Calculated properties

r2SCAN+rVV10 predicts that a (021)-oriented Ga3N2O2F11 surface [C2/m] (remark: may be polar) has a surface energy of 0.55 J/m^2. PET-OMat-S (machine-learned potential) predicts that a (11-20)-oriented Mg2Pd3Sn2 surface [R3m] (4.5 Å thick) has a surface energy of 0.83 J/m^2. DFT-r2SCAN gives a (210)-oriented Ta3Pd surface [Pm-3n] a surface energy of 2.82 J/m^2. DFT-r2SCAN gives the (112) surface of NaHg6InSi4O4F24 [C2] (remark: perhaps lowered by a distortion) a surface energy of 0.36 J/m^2. r2SCAN+rVV10 predicts that the (001) face of lecontite (NH4NaSO4·2H2O) (terminated by Na over O) has a surface energy of 0.42 J/m^2. DFT-r2SCAN gives a (001)-oriented Pt2GeP2S surface [Pm] a surface energy of 1.28 J/m^2. r2SCAN+rVV10 predicts that the (100) surface of BaNd2S4 [I-42d] (another cut) (remark: may be polar) has a surface energy of 1.08 J/m^2. DFT-r2SCAN gives the (103) surface of Lu2BiO2 [I4/mmm] (ending in O over Lu2Bi) a surface energy of 0.89 J/m^2. r2SCAN+D3(BJ) predicts that a (110)-oriented Ti2NbZn3 surface [P4/mmm] (7.9 Å thick) has a surface energy of 2.35 J/m^2. DFT-r2SCAN predicts that a (010)-oriented Hf3O3N2 surface [Cm] (terminated by Hf3O3N2 over Hf3O3N2) has a surface energy of 1.34 J/m^2. DFT-r2SCAN predicts that a (010)-oriented KC2PO4N4H6 surface [Fdd2] has a surface energy of 0.28 J/m^2. BEEF-vdW predicts that the (11-20) surface of SrMgAgZn [R3m] (7.0 Å film) (remark: doubtful: it includes the strain energy of another functional's geometry) has a surface energy of 0.61 J/m^2. DFT-r2SCAN predicts that a (101)-oriented La2CuInS5 surface [Pnma] has a surface energy of 0.72 J/m^2. DFT-r2SCAN gives a (011)-oriented ScTi(BO3)2 surface [P-1] a surface energy of 1.03 J/m^2. DFT-HSE06 predicts that a (110)-oriented wurtz-stannite Ag2ZnSiS4 surface (10.0 Å thick) has a surface energy of 0.19 J/m^2. DFT-r2SCAN predicts that the (110) surface of ScCo [Pm-3m] (ending in ScCo over ScCo) has a surface energy of 1.98 J/m^2.